formula	space group	system	functional	result
murchisite (Cr5S6)	-	-	r²SCAN	volume dependence of the magnetic moment, ∂ln m/∂ln V 0.47; bulk modulus (K) 82.5 GPa
C13H11Cl2N2Sb	P2_1/m, No. 11	-	r²SCAN+rVV10	electron density-of-states effective mass 3.9 m₀; effective density of states in the conduction band at 300 K 1.9e+20 per cm³; energy separation between the two lowest conduction bands 0.02 eV; m_h* 7.7 m₀; density of states effective mass of holes 8.9 m₀; N_V (300 K) 6.7e+20 per cm³
CaCu2Al	R-3m, No. 166	-	HSE06	bulk modulus K 55 GPa
Na2ThPbSeS3	Pm, No. 6	-	r²SCAN+SOC	reciprocal of the direction-averaged inverse hole effective mass 0.818 m₀
TiTa2O6	P42/mnm	-	GW (G0W0 from HSE06)	quasiparticle weight at the valence band maximum 0.63; quasiparticle residue at the bottom of the conduction band 0.77
Te2O3F2	P-1, No. 2	-	optB88-vdW	theoretical bandgap energy 3.6 eV
MnIn2SnCl6	R-3, No. 148	-	r²SCAN+U+rVV10	average volume per atom 28 Å3/atom
Zn2PdF6	P-31m	at 300 K	r²SCAN	upper cut-off frequency enclosing 50% of the integrated spectral thermal conductivity κ(ω) for 100 nm grains 71 1/cm; upper cut-off frequency enclosing 90% of the integrated spectral thermal conductivity κ(ω) for 100 nm grains 178 1/cm